DFT results

TlNbSe2 (P-6m2); r2SCAN; D_calc: 8.18 g/cm3; formation energy ΔEcp relative to the most competing phases: -39 meV per atom; energy of cohesion: 4.25 eV per atom; DOS at the Fermi level: 0.32 per eV per atom
AlB2-type TiB2; r2SCAN+rVV10; D_calc: 4.54 g/cm3; energy of cohesion: 6.97 eV per atom; DOS at the Fermi level: 0.123 per eV per atom; vs experiment: density = 4.52 g/cm³ (hexagonal, theoretical density), cohesive energy = 445 kcal/mol, or 6.43 eV per atom (derived from formation enthalpy at 298 K)
Mn8Rh (I4/mmm); r2SCAN; D_calc: 6.98 g/cm3
Ce2U4Co9B4 (P6/mmm); r2SCAN; D_calc: 12.19 g/cm3; formation energy ΔEcp relative to the most competing phases: 83 meV per atom; energy of cohesion: 5.33 eV per atom; DOS at the Fermi level: 0.51 per eV per atom
zinc-blende CdTe (F-43m), -1.5% biaxial strain in the (110) plane; PBEsol; D_calc: 5.892 g/cm3; average nearest-neighbor distance ⟨dNN⟩: 2.797 Å; shortest Cd–X distance (X in the first shell): 2.797 Å; longest Cd–neighbour distance in the first coordination sphere: 2.806 Å; lattice strain perpendicular to the (110) planes: 1.449 %; vs experiment: unstrained CdTe (F-43m): density = 5.86 g/cm³ (300 K)
Ag2CuTi (P3m1); PBEsol; D_calc: 8.834 g/cm3; average nearest-neighbor distance ⟨dNN⟩: 2.706 Å; lattice parameter a: 2.790 Å; lattice parameter c: 9.120 Å; ⟨d⟩ from the Ti site to its 12 NNs: 2.782 Å
Cs5AuSeI2 (P4/nmm); r2SCAN+rVV10; D_calc: 4.84 g/cm3; formation energy ΔEcp relative to the most competing phases: 39 meV per atom; energy of cohesion: 2.75 eV per atom
VFeCoBe (P4/nmm); r2SCAN; D_calc: 7.21 g/cm3; formation energy ΔEcp relative to the most competing phases: 35 meV per atom; energy of cohesion: 4.66 eV per atom; DOS at the Fermi level: 0.09 per eV per atom
IrPS (P2_13); r2SCAN; D_calc: 9.31 g/cm3; formation energy ΔEcp relative to the most competing phases: 14 meV per atom; energy of cohesion: 5.36 eV per atom; vs experiment: IrPS (pyrite type): density = 9.4 g/cm³ (298 K, X-ray density)
FePtGe2 (Pmn2_1); r2SCAN; D_calc: 10.67 g/cm3; energy of cohesion: 4.72 eV per atom; DOS at the Fermi level: 0.439 per eV per atom
CsSb3Te2 (C2); r2SCAN+rVV10; D_calc: 5.69 g/cm3; energy of cohesion: 2.71 eV per atom
LaNiPt4 (Cmmm); r2SCAN; D_calc: 15.22 g/cm3; energy of cohesion: 5.98 eV per atom; DOS at the Fermi level: 0.629 per eV per atom
MnRe2O8 (P-3m1); r2SCAN; D_calc: 4.98 g/cm3; formation energy ΔEcp relative to the most competing phases: -17 meV per atom; energy of cohesion: 5.58 eV per atom; vs experiment: MnRe2O8 (phase not stated): density = 5.12 g/cm³
CuFe3O6 (R3); r2SCAN; D_calc: 5.54 g/cm3; formation energy ΔEcp relative to the most competing phases: 15 meV per atom; energy of cohesion: 4.90 eV per atom
EuNbO2N (Pmc21); r2SCAN; D_calc: 7.37 g/cm3; formation energy ΔEcp relative to the most competing phases: -14 meV per atom; energy of cohesion: 6.38 eV per atom; DOS at the Fermi level: 0.29 per eV per atom
Li2PtF6 (P4_2/mnm); r2SCAN; D_calc: 5.50 g/cm3; formation energy ΔEcp relative to the most competing phases: -105 meV per atom; energy of cohesion: 3.92 eV per atom; vs experiment: Li2PtF6 (Na2SnF6 type, P21/c): density = 5.33 g/cm³ (direct density measurement)
CsPbIBr2 (P4/mmm); r2SCAN+rVV10; D_calc: 4.78 g/cm3; formation energy ΔEcp relative to the most competing phases: 48 meV per atom; energy of cohesion: 3.00 eV per atom
Cs2TlAlF6 (Fm-3m); r2SCAN; D_calc: 5.49 g/cm3; formation energy ΔEcp relative to the most competing phases: -18 meV per atom; energy of cohesion: 4.44 eV per atom
Y2CdO4 (Fd-3m); r2SCAN; D_calc: 5.44 g/cm3; formation energy ΔEcp relative to the most competing phases: 82 meV per atom; energy of cohesion: 6.00 eV per atom
Ag2NiFeF7 (Imma); r2SCAN+U; D_calc: 5.29 g/cm3; formation energy ΔEcp relative to the most competing phases: 1 meV per atom
2H delafossite CuAlO2; r2SCAN; D_calc: 5.14 g/cm3; formation energy ΔEcp relative to the most competing phases: -29 meV per atom; energy of cohesion: 5.58 eV per atom; vs experiment: CuAlO2 (rhombohedral, R-3m): density = 5.104 g/cm³ (X-ray)
LaY4Co4 (Immm); PBEsol; D_calc: 6.43 g/cm3; DOS at the Fermi level: 0.90 per eV per atom
Na3LaZnS4 (R3m); r2SCAN+rVV10; D_calc: 3.32 g/cm3; energy of cohesion: 3.93 eV per atom
Ba2ReO4 (I4/mmm); r2SCAN; D_calc: 7.99 g/cm3; formation energy ΔEcp relative to the most competing phases: 32 meV per atom; energy of cohesion: 5.74 eV per atom
Fe2NiN (C222_1); r2SCAN; D_calc: 7.43 g/cm3; formation energy ΔEcp relative to the most competing phases: 108 meV per atom; energy of cohesion: 4.71 eV per atom; DOS at the Fermi level: 0.48 per eV per atom
Na3RhSn4 (P4/mmm); r2SCAN+rVV10; D_calc: 6.02 g/cm3; energy of cohesion: 3.08 eV per atom; DOS at the Fermi level: 0.403 per eV per atom
B2 ScMg (Pm-3m); r2SCAN; D_calc: 2.48 g/cm3; formation energy ΔEcp relative to the most competing phases: -3 meV per atom; energy of cohesion: 2.91 eV per atom; DOS at the Fermi level: 1.19 per eV per atom
Mn2BC2 (I4/mmm); r2SCAN; D_calc: 3.66 g/cm3; energy of cohesion: 5.40 eV per atom; DOS at the Fermi level: 0.146 per eV per atom
BaAgCuGeSe4 (I-4); r2SCAN; D_calc: 5.63 g/cm3; formation energy ΔEcp relative to the most competing phases: 24 meV per atom; energy of cohesion: 3.68 eV per atom
FeVO3 (C2/m); r2SCAN+rVV10; D_calc: 5.09 g/cm3; formation energy ΔEcp relative to the most competing phases: 46 meV per atom; energy of cohesion: 5.87 eV per atom; DOS at the Fermi level: 0.39 per eV per atom
Lu5IrTl2 (I4/mcm); r2SCAN; D_calc: 12.12 g/cm3; energy of cohesion: 4.67 eV per atom; DOS at the Fermi level: 0.906 per eV per atom
Pd2BrCl3 (P-1); r2SCAN+rVV10; D_calc: 4.61 g/cm3; formation energy ΔEcp relative to the most competing phases: 41 meV per atom; energy of cohesion: 2.98 eV per atom